Computed values

With r²SCAN+rVV10, we obtain for monoclinic Rb2TlInCl6 in P21/c a mean Bader basin volume (Rb) of 28.5 Å³, a mean Bader basin volume (Tl) of 30.7 Å³, a mean Bader basin volume (In) of 13.6 Å³ and a mean Bader basin volume (Cl) of 34.0 Å³.
With r²SCAN+rVV10 shifted to the HSE06 gap, we obtain for triclinic Ag2SiTeS4 in P1 a calculated onset above band gap of 0.11 eV, an onset of direct absorption at 10 per μm of 2.19 eV, a direct absorption at 589 nm of 4.9 per μm and an efficiency of an ideal solar cell 0.5 μm thick by direct absorption of 21.1 %.
With r²SCAN+rVV10, we obtain for monoclinic KCaSnCl5 in C2/c an energy above hull of 79 meV/atom, a cohesive energy of 3.67 eV/atom, a density of 2.50 g/cm³ and a formation energy with spin-orbit coupling of -2.025 eV/atom.
With r²SCAN+rVV10, we obtain for P-62m TaN(11-20) on Fm-3m HoS(100) a shortest distance across of 2.20 Å.
Calculations on hexagonal CaGa2Sb2 in P63/mmc with r²SCAN+rVV10 yield a bulk modulus of 51 GPa.
Calculations on tetragonal Sr2Pt3AuIn4 in P-4m2 with DFT (r2SCAN) yield an interband ε2 (0.5 eV) of 69, an interband ε2 (0.75 eV) of 58, an interband ε2 (1 eV) of 34, an interband ε2 (1.25 eV) of 29, an interband ε2 (1.5 eV) of 22 and an interband ε2 (2 eV) of 14.
With DFT (r2SCAN), we obtain for a neutral O vacancy in SrTa4O11 in P6322 (site 4f at 1/3 2/3 0.03, O-rich) a formation energy of 5.25 eV.
Calculations on Sc4Ni2Pd in R-3m with DFT (r2SCAN) yield a hydrostatic bulk modulus of 93.2 GPa.
With DFT (r2SCAN), we obtain for rhombohedral ScTi2Mn9 in R-3m a states at the Fermi level per eV per atom of its element (Sc 3d) of 0.34, a states at the Fermi level per eV per atom of its element (Ti 3d) of 0.50 and a states at the Fermi level per eV per atom of its element (Mn 3d) of 0.40.
With DFT (r2SCAN), we obtain for monoclinic TaMo6 in C2/m a reflectance (450 nm) of 60 %, a reflectance (550 nm) of 58 %, a reflectance (633 nm) of 59 % and a reflectance (650 nm) of 60 %.
With DFT (r2SCAN), we obtain for tetragonal MgRhGa in I4mm an interband ε2 (0.5 eV) of 31, an interband ε2 (0.75 eV) of 22, an interband ε2 (1 eV) of 15, an interband ε2 (1.25 eV) of 15, an interband ε2 (1.5 eV) of 20 and an interband ε2 (2 eV) of 13.
Calculations on tetragonal RbBaNpS4 in I4mm with r²SCAN+rVV10 yield a mean Bader charge (Rb) of 0.83 e, a mean Bader charge (Ba) of 1.55 e, a mean Bader charge (Np) of 2.01 e and a mean Bader charge (S) of -1.10 e.
With DFT (r2SCAN), we obtain for monoclinic CoNi2 in C2/c a log moment slope with log volume of 0.47 and a hydrostatic bulk modulus of 220 GPa.
Calculations on electrons in monoclinic Sc4Te5S in C2/m with r²SCAN + spin-orbit coupling (remark: The undoped crystal's own electrons and holes change the coefficient by 10 μV/K or more up to 10²⁰ per cm³ at 300 K, up to 10²¹ at 600 K and up to 10²¹ at 900 K, and the second set's often at heavier doping and lower temperature too. Those values, of which some even have their sign reversed, hang on the overlap, and on giving electrons and holes the same relaxation time. r2SCAN can close a real gap) yield a highest power factor over relaxation time (600 K) of 5.9 ×10¹⁰ W/(m K² s) and a highest power factor over relaxation time (900 K) of 8.6 ×10¹⁰ W/(m K² s).
With PET-OMAD-S (machine-learned potential), we obtain for tetragonal MgBeSn2P4 in I-4 a formation energy of -0.24 eV per atom.
With r²SCAN+U+rVV10 shifted to the HSE06 gap, we obtain for Rb2NaTiCl6 in C2/m an onset of direct absorption at 1 per μm of 3.53 eV, a calculated onset above band gap of 0.73 eV, an onset of direct absorption at 10 per μm of 4.77 eV, a direct absorption at 589 nm of 0.00 per μm and an efficiency of an ideal solar cell 0.5 μm thick by direct absorption of 0.4 %.
Calculations on La_Ca in CaZnSi2O6 clinopyroxene with r²SCAN with HSE06 band edges (remark: further charges may be stable) yield a unpaired electrons (charge +1) of 0.00 and a unpaired electrons (charge 0) of 1.
Calculations on orthorhombic MnFe3C4 in Pmm2 with PET-OMat-S (machine-learned potential) (remark: without LO-TO splitting) yield a highest zone-center phonon frequency of 691 cm⁻¹.
With DFT (r2SCAN), we obtain for orthorhombic SrCa3Ga2 in Pmc21 a colour CIELAB (L*) of 80, a colour CIELAB (a*) of -4, a colour CIELAB (b*) of 1 and a colour CIELAB (C*) of 4.
With DFT (r2SCAN), we obtain for orthorhombic AgPtRhO4 in Imma a distance to the next valence band of 0.01 eV.
Calculations on hexagonal LuFe6Ge6 in P6/mmm with DFT (r2SCAN) yield a log moment slope with log volume of 0.88 and a hydrostatic bulk modulus of 130 GPa.
With r²SCAN+rVV10, we obtain for rhombohedral MgGe3Br8 in R-3m an energy above hull of 16 meV/atom, a cohesive energy of 2.99 eV/atom and a density of 4.25 g/cm³.
Calculations on C2H8Cl2N4NiS2 in Cc with r²SCAN+rVV10 yield a formation energy of -0.40 eV per atom.
Calculations on cubic In8As7P in F-43m with r²SCAN+rVV10 yield a shear modulus of 29 GPa and a Young's modulus of 76 GPa.